DFT results

compound; space group; functional; net magnetic moment [μB/formula unit]
Cl6FeK3Na; #15; r²SCAN+U+rVV10; 0.00
CuLa3; #62; r²SCAN; 0.55
ThPtBi; F-43m; r²SCAN+rVV10; 0.00
fluorite-type plumbous fluoride; -; r²SCAN+rVV10; 0.00
AlGeTi; #141; r²SCAN; 0.00
Cr3O5; #15; HSE06; 0.00
VCrB; Cmcm; PBE; 0.00
copper tantalum telluride; #215; r²SCAN+rVV10; 0.00